Formula, Symmetry, Method, Average volume per atom [Å³/atom]
TiNpBa2O6, Fm-3m, r²SCAN+U, 15